Simulation summary

Formula	Symmetry	Method	Result
AgMn2Cl6	P-31m	r2SCAN+U	imaginary part of the dielectric constant due to interband transitions at 0.5 eV 18; imaginary part of the dielectric constant due to interband transitions at 0.75 eV 2.9; imaginary part of the dielectric constant due to interband transitions at 1 eV 1.0; imaginary part of the dielectric constant due to interband transitions at 1.25 eV 2.3; imaginary part of the dielectric constant due to interband transitions at 1.5 eV 1.2; imaginary part of the dielectric constant due to interband transitions at 2 eV 0.69
Mg3 Nb1 Pd4	P4/mmm	r²SCAN	imaginary part of the dielectric constant due to interband transitions at 0.5 eV 69; imaginary part of the dielectric constant due to interband transitions at 0.75 eV 60; imaginary part of the dielectric constant due to interband transitions at 1 eV 40; imaginary part of the dielectric constant due to interband transitions at 1.25 eV 31; imaginary part of the dielectric constant due to interband transitions at 1.5 eV 22; imaginary part of the dielectric constant due to interband transitions at 2 eV 15
Co1 Ta1 Ti4	Cmmm	r²SCAN	imaginary part of the dielectric constant due to interband transitions at 3 eV 17; imaginary part of the dielectric constant due to interband transitions at 5 eV 9.1
Ga1 Mo3 Ti4	Pmmm	r²SCAN	imaginary part of the dielectric constant due to interband transitions at 0.5 eV 98; imaginary part of the dielectric constant due to interband transitions at 0.75 eV 71; imaginary part of the dielectric constant due to interband transitions at 1 eV 47; imaginary part of the dielectric constant due to interband transitions at 1.25 eV 32; imaginary part of the dielectric constant due to interband transitions at 1.5 eV 26; imaginary part of the dielectric constant due to interband transitions at 2 eV 28